DFT (PBEsol) predicts that B2Ir3Sc (P6/mmm) has a mean atomic volume of 12.7 Å³ per atom.
hybrid DFT (HSE06) gives the (110) surface of half-Heusler NbRuSb (F-43m) (ending in NbRuSb over NbRuSb, from the bulk band edges) a conduction band minimum below the vacuum level of 3.48 eV.
DFT (r2SCAN) predicts that Cu5RhY6 (Cmmm) has an interband part of Im ε(ω) at a photon energy of 3 eV of 7.7 and an interband part of Im ε(ω) at a photon energy of 5 eV of 10.
DFT (r2SCAN) predicts that AgLiTe2Zn (P3m1) (remark: doubtful) has an average ε∞ of 8.790 and a long-wavelength refractive index n∞ averaged over polarisation directions of 2.965.
DFT (r2SCAN) predicts that Ir2W (Cmcm) has a mass density of 21.50 g/cm^3, an energy above the lowest-energy combination of other phases of 60 meV/atom, a cohesive energy Ec of 7.71 eV atom⁻¹ and a total DOS at the Fermi energy of 0.54 per eV per atom.
DFT (r2SCAN) predicts that PdRu2Zr3 (P4/mmm) has a zirconium 4d density of states at the Fermi energy per eV per zirconium atom of 0.79, a ruthenium 4d density of states at the Fermi energy per eV per ruthenium atom of 0.43 and a palladium 4d density of states at the Fermi energy per eV per palladium atom of 0.43.
r2SCAN+rVV10 shifted to the HSE06 gap gives F3NaTl2 (Immm) a calculated absorption onset relative to the band gap of 0.01 eV, an absorption coefficient at 589 nm from direct transitions of 0.00 per μm and a theoretical maximum power conversion efficiency of a 0.5 μm thick solar cell from direct absorption of 11.7 %.
DFT (r2SCAN) predicts that Ca on Hf's site next to Ta on Hf's site in monoclinic HfO2 (P21/c) has a minimum energy found with respect to the nearest pair for charge -1 and defect–defect distance 4.54 Å of 0.28 eV.
DFT (r2SCAN) predicts that IrO9Sc2Sr3 (P-3m1) has a mean combined spin moment of each Ir atom and the polarization it induces of 2.82 Bohr magnetons.
DFT (r2SCAN) gives PdTi4V (C2/m) an elastic modulus c44 of 65.4 GPa, an elastic modulus c55 of 65.3 GPa, an elastic modulus c66 of 78.4 GPa, an elastic modulus c15 of -17.0 GPa, an elastic modulus c25 of 5.8 GPa and an elastic modulus c35 of -0.1 GPa.
r2SCAN with spin–orbit coupling predicts that AlMnZr (Amm2) has a spin magnetisation of 0.26 T.
hybrid DFT (HSE06) gives a random alloy of Ca0.75Sr0.25MoO4 (I41/a) a separation between the VBM and the conduction-band edge close to wave vector (0.35, 0.54, 0) of 5.31 eV.
PBEsol+U predicts that La5O12V2 (C2) has a highest e31,f under substrate clamping of 1.16 C/m² and a max. energy harvesting FoM of 6.3 GPa.
r2SCAN+DMFT at 600 K with a fixed double counting predicts that Ca3Fe4LaSi4 (P4mm) (double counting: fixed, bands: r2scan, kelvin: 600) has a relative DMFT spectral weight of the magnetic ions at the poorer gap edge (taken as 0 for no gap or a gap set by a wide band) of 0.00 %.
DFT (r2SCAN) predicts that Ag3La4Mg (Pmmm) has a modulus of elasticity in shear of 17.0 GPa, a Young's modulus (Y) of 45.6 GPa, a Poisson's ratio (μ) of 0.34, a mass density of 6.56 g/cm^3, a B of 48.1 GPa and an AU of 1.3.
DD-r2SCANH predicts that Be2Cd2Se3S (Cm) has a calculated minimum vertical band gap of 2.944 eV.
r2SCAN+rVV10 gives Ag4Sb3Te8 (C2/m) a mean atomic volume of 28.2 Å³ per atom.
DFT (r2SCAN) gives a Ba4In6O13(130) slab (Iba2) (terminated by O over InO, O and Ba, from the bulk band edges) a valence band maximum below the vacuum level of 4.74 eV.
DFT (r2SCAN) predicts that CaGe3Pd4Sr2 (P-4m2) has a modulus of elasticity in shear of 25.9 GPa, a Young's modulus (Y) of 69.9 GPa, a Poisson's ratio (μ) of 0.35, a mass density of 6.76 g/cm^3, a B of 77.1 GPa and an AU of 0.10.
DFT (r2SCAN) gives In2PPd3 (Cmcm) a mass density of 8.95 g/cm^3, an energy above the lowest-energy combination of other phases of 22 meV/atom, a cohesive energy Ec of 3.95 eV atom⁻¹ and a total DOS at the Fermi energy of 0.37 per eV per atom.
r2SCAN with spin–orbit coupling gives electrons in Sr5Sb3F (I4/mcm) (remark: The undoped crystal's own electrons and holes change the coefficient by 10 μV/K or more up to 10¹⁸ per cm³ at 900 K, and the second set's often at heavier doping and lower temperature too. Those values hang on the gap, and on giving electrons and holes the same relaxation time. r2SCAN usually makes a gap too narrow. HSE06 gives these bands a gap of 0.99 eV) a Seebeck coefficient (1e+18 cm⁻³ doping, 900 K) of -413 μV K⁻¹, a Seebeck coefficient (1e+19 cm⁻³ doping, 900 K) of -454 μV K⁻¹, a Seebeck coefficient (1e+20 cm⁻³ doping, 900 K) of -265 μV K⁻¹ and a Seebeck coefficient (1e+21 cm⁻³ doping, 900 K) of -96 μV K⁻¹.
r2SCAN+U gives F5LaMn (C2/c) an E_f of -3.75 eV atom⁻¹.
DFT (r2SCAN) predicts that AlIn2Ti3 (P4/mmm) has an elastic modulus c11 of 211 GPa, an elastic modulus c12 of 51.6 GPa, an elastic modulus c13 of 66.4 GPa, an elastic modulus c33 of 180 GPa, an elastic modulus c44 of 86.9 GPa and an elastic modulus c66 of 44.8 GPa.
r2SCAN+U gives CrGaO6Te (P42nm) (at 300 K) a 50% thermal conductivity accumulation frequency at 100 nm grain size of 126 cm^-1 and a 90% thermal conductivity accumulation frequency at 100 nm grain size of 256 cm^-1.